Calculated properties

Ca₂Pd₃ZnGa₄ [P-4m2]; DFT-r2SCAN; interband imaginary permittivity ε″ at 3 eV 4.6; interband imaginary permittivity ε″ at 5 eV 5.8
AgSnGeS₄ [Imma]; DFT-r2SCAN; interband imaginary permittivity ε″ at 3 eV 4.3; interband imaginary permittivity ε″ at 5 eV 11
TmCuAl [P-62m]; DFT-r2SCAN; interband imaginary permittivity ε″ at 0.5 eV 47; interband imaginary permittivity ε″ at 0.75 eV 37; interband imaginary permittivity ε″ at 1 eV 30; interband imaginary permittivity ε″ at 1.25 eV 24; interband imaginary permittivity ε″ at 1.5 eV 24; interband imaginary permittivity ε″ at 2 eV 17
Rb2Au2Pb [C2/c]; DFT-r2SCAN; interband imaginary permittivity ε″ at 0.5 eV 25; interband imaginary permittivity ε″ at 0.75 eV 29; interband imaginary permittivity ε″ at 1 eV 23; interband imaginary permittivity ε″ at 1.25 eV 17; interband imaginary permittivity ε″ at 1.5 eV 13; interband imaginary permittivity ε″ at 2 eV 13
La₂YZrAs₄ [P2/m]; r²SCAN+rVV10; interband imaginary permittivity ε″ at 3 eV 9.7; interband imaginary permittivity ε″ at 5 eV 9.8
ScCu3Si2 [Immm]; DFT-r2SCAN; interband imaginary permittivity ε″ at 0.5 eV 42; interband imaginary permittivity ε″ at 0.75 eV 30; interband imaginary permittivity ε″ at 1 eV 26; interband imaginary permittivity ε″ at 1.25 eV 20; interband imaginary permittivity ε″ at 1.5 eV 20; interband imaginary permittivity ε″ at 2 eV 24
Sc2RhGe3 [Cm]; DFT-r2SCAN; interband imaginary permittivity ε″ at 3 eV 16; interband imaginary permittivity ε″ at 5 eV 9.7
Rh4InAs3 [Imm2]; DFT-r2SCAN; interband imaginary permittivity ε″ at 0.5 eV 16; interband imaginary permittivity ε″ at 0.75 eV 33; interband imaginary permittivity ε″ at 1 eV 44; interband imaginary permittivity ε″ at 1.25 eV 29; interband imaginary permittivity ε″ at 1.5 eV 22; interband imaginary permittivity ε″ at 2 eV 21